Simulation summary

With r2SCAN+rVV10, we obtain for Im-3m Ir3Ge7(100) on Fm-3m MgO(100) (remark: this method failed a lab check: work of separation) an interface separation energy of 0.72 J/m^2.
With r2SCAN+rVV10, we obtain for NaCl(100) [Fm$\bar{3}$m] covered by ZrSe$_3$(001) [P2$_1$/m] an interface separation energy of 0.211 J/m^2, a minimum atom–atom distance between film and substrate of 3.61 Å and an interface dipole (ID) of -0.00453 eV.
With r2SCAN+rVV10, we obtain for KErS$_2$(10$\bar{1}$4) [R$\bar{3}$m] covered by KF(100) [Fm$\bar{3}$m] an interface separation energy of 0.44 J/m^2, a minimum atom–atom distance between film and substrate of 2.22 Å and an interface dipole (ID) of -2.12 eV.
Calculations on Si$_3$N$_4$(10$\bar{1}$0) [P31c] covered by KF(100) [Fm$\bar{3}$m] with r2SCAN+rVV10 yield an interface separation energy of 1.42 J/m^2, a minimum atom–atom distance between film and substrate of 1.63 Å and an interface dipole (ID) of -1.90 eV.
With r2SCAN+rVV10, we obtain for ZrRu(110) [Pm$\bar{3}$m] covered by BaNb$_4$O$_6$(001) [P4/mmm] an interface separation energy of 2.05 J/m^2, a minimum atom–atom distance between film and substrate of 2.25 Å and a Φ(film) − Φ(substrate) of -0.98 eV.
Calculations on TlErS$_2$(0001) [R$\bar{3}$m] covered by Al$_2$O$_3$(0001) [R$\bar{3}$c] with r2SCAN+rVV10 yield an interface separation energy of 0.33 J/m^2, a minimum atom–atom distance between film and substrate of 2.81 Å and an interface dipole (ID) of 0.53 eV.
Calculations on CrN(100) [Fm$\bar{3}$m] covered by Co$_2$AlSi$_2$(01$\bar{1}$1) [P$\bar{3}$m1] with r2SCAN+rVV10 (remark: this method failed a lab check: work of separation) yield an interface separation energy of 2.33 J/m^2.
With r2SCAN+rVV10, we obtain for I4/mmm NbPd3(001) on I-4 ZnAl2Se4(100) (remark: this method failed a lab check: work of separation) an interface separation energy of 1.90 J/m^2.
Calculations on Cmc21 Bi2SiO5(110) on Pnma YScO3(100) with r2SCAN+rVV10 yield an interface separation energy of 1.46 J/m^2, a minimum atom–atom distance between film and substrate of 2.08 Å and an interface dipole (ID) of -0.68 eV.
Calculations on CuAlS$_2$(110) [I$\bar{4}$2d] covered by Si$_3$Ge(112) [P$\bar{4}$m2] [diamond structure (110)] with r2SCAN+rVV10 yield an interface separation work (W$_{sep}$) of 1.89 J/m^2 and a d$_{min}$ across the interface of 2.24 Å.
Calculations on ZnSiAs$_2$(110) [I$\bar{4}$2d] covered by MgSiAs$_2$(110) [I$\bar{4}$2d] with r2SCAN+rVV10 yield an interface separation work (W$_{sep}$) of 0.99 J/m^2, a d$_{min}$ across the interface of 2.34 Å and an interfacial dipole step Δ$_{dip}$ of -0.28 eV.
Calculations on Te$_2$SO$_7$(110) [Pmn2$_1$] covered by Hf(0001) [P6$_3$/mmc] with r2SCAN+rVV10 (remark: this method failed a lab check: work of separation) yield an interface separation energy of 3.74 J/m^2.